{"compound": "CsGaH4", "space_group": "Pnma", "system": "(100) surface, 9.9 Å film", "method": "HSE", "surface ionization energy [eV]": 6.84}
{"compound": "Hf7TiO16", "space_group": "P1", "system": "neutral Hf vacancy, site 1a at 0.97 0.99 0.49, Hf-rich", "method": "r²SCAN", "change of net moment [μB]": 0.0}
{"compound": "Hf3W/a-ZrO2 interface", "method": "r²SCAN", "remark": "a learned potential made the glass; this method failed a lab check: effective work function on HfO₂", "effective work function [eV]": 3.738}
{"compound": "ZrTiV4", "space_group": "F-43m", "method": "HSE", "theoretical band gap [eV]": 0.00}
{"compound": "YCuTeS", "space_group": "P21/c", "system": "substitutional Fe impurity at the Cu site, in the growth that favours it most", "method": "r2SCAN with HSE06 band edges", "remark": "further charges may be stable", "formation energy with Fermi level at valence band top (charge +2) [eV]": 0.08, "formation energy with Fermi level at valence band top (charge +1) [eV]": 0.29, "formation energy with Fermi level at valence band top (charge 0) [eV]": 1.00, "formation energy with Fermi level at valence band top (charge -1) [eV]": 2.39, "formation energy with Fermi level at valence band top (charge -2) [eV]": 4.06}
{"compound": "3C-SiC(110)–Ag3Sb interface", "method": "r²SCAN", "interface energy [J/m²]": 2.28}
{"compound": "HgIn4Te2Se", "space_group": "P2/m", "system": "(001) face, terminated by a half layer of In, with TeSe beneath and, on the other side, terminated by a half layer of In, with HgTe beneath", "method": "r2SCAN+rVV10", "mean surface energy [J/m²]": 0.53, "mean tensile surface stress averaged over directions [N/m]": 0.4}
{"compound": "Fe5Ni2Ir", "space_group": "I4/mmm", "method": "r²SCAN", "nearest neighbours (Fe–Fe) [Å]": 2.52, "nearest neighbours (Fe–Ir) [Å]": 2.52, "nearest neighbours (Fe–Ni) [Å]": 2.52}
{"compound": "La8MgNi2Al", "space_group": "Imm2", "method": "r²SCAN", "nearest neighbours (La–Ni) [Å]": 2.89, "nearest neighbours (Al–Al) [Å]": 3.00, "nearest neighbours (Mg–Mg) [Å]": 3.01, "nearest neighbours (La–Al) [Å]": 3.38, "nearest neighbours (La–Mg) [Å]": 3.50}
{"compound": "BaTi4O9", "space_group": "Pmmn", "method": "r²SCAN", "Frohlich binding (hole) [meV]": 434, "Frohlich binding (electron) [meV]": 308}
{"compound": "alpha-NaFeO2", "space_group": "R-3m", "method": "r2SCAN+U", "rms displacement along one axis at 0 K (Na) [Å]": 0.058, "rms displacement along one axis at 0 K (Fe) [Å]": 0.039, "rms displacement along one axis at 0 K (O) [Å]": 0.053}
{"compound": "MgCN2", "space_group": "R-3m", "method": "r²SCAN", "rms displacement along one axis (C, 0 K) [pm]": 5.5, "rms displacement along one axis (C, 300 K) [pm]": 8.2, "rms displacement along one axis (N, 0 K) [pm]": 6.0, "rms displacement along one axis (N, 300 K) [pm]": 9.3, "rms displacement along one axis (Mg, 0 K) [pm]": 5.3, "rms displacement along one axis (Mg, 300 K) [pm]": 8.7}